DFT results

According to r2SCAN+rVV10, K2NaInSb2 (Cmce) has a volume of 33.3 Å³ per atom. According to r²SCAN, silver metaphosphate (Pnma) has a mean electron effective mass of 0.59 electron masses. According to r²SCAN, Th2Au3Ga (Pmm2) has a net magnetic moment of 0.08 μB per atom. At the GGA-PBEsol level, MnPtNi2N (P4/mmm) (spins 120° spiral) shows a mean distance to the nearest neighbour of 2.047 Å. According to GGA-PBEsol, antiperovskite tetracobalt nitride (+2.4% biaxial strain in the (001) plane, other dimensions held) has a lowest optical phonon at the zone centre (negative if imaginary) of 85.50 cm⁻¹. According to r²SCAN, MgPt4Ga2Al (R-3m) has a states at the Fermi level of 0.22 per eV per atom. According to GGA-PBEsol, SnHg3S4 (P-43m) (+2% biaxial strain in the (001) plane, other dimensions held) (remark: doubtful: the gap is so narrow that the bands may be inverted) has a hole mass (harmonic mean over directions) of 0.979 m_e. At the GGA-PBEsol level, the (010) surface of WRhPt (Imm2) (9.7 Å film) shows a density of states within about 0.2 eV of the Fermi level of 1.079 states/eV per atom. At the r²SCAN level, Mg2FeCo3 (R-3m) shows a plasma frequency of 6.19 eV, a rms Fermi velocity of 5.90 ×10⁵ m/s, a resistivity times mean free path of 9.38 ×10⁻¹⁶ Ω m², a lowest plasma frequency of 6.16 eV, a highest plasma frequency of 6.24 eV and a resistivity times mean free path along best axis of 8.85 ×10⁻¹⁶ Ω m². According to LDA, Ti3Ir2CuGaAl2 (Amm2) has a density of states within about 0.2 eV of the Fermi level of 0.462 states/eV per atom. According to r²SCAN, Y4Ir7Sn6 (Im-3m) has a plasma frequency of 2.44 eV, a rms Fermi velocity of 3.63 ×10⁵ m/s and a resistivity times mean free path of 33.2 ×10⁻¹⁶ Ω m². According to r2SCAN+rVV10, P63/mmc Pt2B(10-10) on I-42d AgInS2(103) has a shortest distance across of 1.83 Å and an interface dipole of -0.329 eV. At the r²SCAN level, KNpB12 (Fm-3m) shows a sunlight absorbed by an opaque piece of 69 %, a daylight through a 10 nm film of 53 % and a mean interband ε2 from 800 to 2500 nm of 3.6. According to r2SCAN with HSE06 band edges, F on O's site in BaSi6ON8 (Imm2) (in the growth that favours it most) (remark: further charges may be stable) has a formation energy with Fermi level in mid gap of 2.27 eV. According to r²SCAN, VCo3Zn2 (P4/mmm) has a volume of 11.4 Å³ per atom. According to r²SCAN, the (210) yttrium arsenide surface (F-43m) (remark: perhaps lowered by a distortion) has a surface energy of 0.99 J/m². According to HSE06+SOC, holes in Sr3ZnPtO6 (R-3c) has a Seebeck coefficient at 600 K (doping 1e+18 per cm³) of 765 μV/K, a Seebeck coefficient at 600 K (doping 1e+19 per cm³) of 566 μV/K, a Seebeck coefficient at 600 K (doping 1e+20 per cm³) of 368 μV/K and a Seebeck coefficient at 600 K (doping 1e+21 per cm³) of 164 μV/K. At the HSE level, a random alloy of Cd0.233Mg0.767CN2 (R-3m) shows a theoretical band gap with spin-orbit coupling of 4.46 eV. According to GGA-PBEsol, the (001) BaCuSn2 surface (Cmcm) (6.9 Å film) has a work function of 3.77 eV. At the r2SCAN+SOC level, PbMgCdO4 (Imma) shows a valence spin splitting of 0.00 meV, a valence spin splitting coefficient α of 0.00 eV Å, a conduction spin splitting of 0.00 meV and a conduction spin splitting coefficient α of 0.00 eV Å. According to r²SCAN, SnTa2O6 (C2/c) has an electronic permittivity by r2SCAN of 5.58. At the r2SCAN+rVV10 with HSE06 band edges level, MgO(110) (rock salt type) covered by Tl(0001) shows an electron barrier of 3.04 eV. At the r2SCAN+rVV10 level, BaAg2Sn2 (I4/mmm) shows a density of 7.40 g/cm³, an energy above competing phases of -9 meV/atom, a cohesive energy of 3.55 eV/atom and a states at Fermi level of 0.35 per eV per atom. In experiments on it, the density is 7.47 g/cm³ (ThCr2Si2 type, X-ray density, X-ray diffraction). According to r²SCAN, Na3PdO4 (P2/c) has a resistivity times mean free path along worst axis of 61.6 ×10⁻¹⁶ Ω m² and a spin polarisation of current of -100 %. At the r²SCAN level, CrFeRu2 (Amm2) shows a largest spin moment within a sphere of 2.71 μB. At the GGA-PBEsol level, ScAgCuSn (F-43m) shows a theoretical band gap of 0.00 eV. At the r2SCAN+rVV10 level, GdBrCl (P6_3mc) (remark: the magnetic order is undecided) shows a net magnetic moment of 2.67 μB per atom. According to r²SCAN, CaMg3Au (P21/m) has an interband ε2 (0.5 eV) of 103, an interband ε2 (0.75 eV) of 71, an interband ε2 (1 eV) of 40, an interband ε2 (1.25 eV) of 25, an interband ε2 (1.5 eV) of 18 and an interband ε2 (2 eV) of 12. At the r2SCAN+rVV10 level, KLuSe2 (R-3m) shows an energy above hull of 0.0 meV/atom, a cohesive energy of 4.72 eV/atom and a density of 5.65 g/cm³. At the r²SCAN level, stannite-type Cu2HgSnSe4 (remark: doubtful) shows a mean lattice thermal conductivity at 300 K of 1.882 W/(m K), a lattice thermal conductivity across the c axis at 300 K of 2.033 W/(m K), a lattice thermal conductivity along the c axis at 300 K of 1.579 W/(m K) and a mean lattice thermal conductivity at 300 K with a single isotope of each element of 1.893 W/(m K). At the HISS level, titanium monosilicide (P6_3/mmc) shows a lowest optical phonon at the zone centre (negative if imaginary) of 178.1 cm⁻¹. At the HSE06+SOC level, electrons in Ag2MgSnSe4 (I-42m) shows a highest power factor over relaxation time (with a coefficient of at least 100 microvolt per K, 900 K) of 7.2 ×10¹⁰ W/(m K² s).